DFT results

With r²SCAN+U+rVV10, we obtain for monoclinic TlNiVBr<sub>6</sub> (space group #5) an E(VB) − E(VB−1) in the spin channel of the valence-band maximum of 0.07 eV.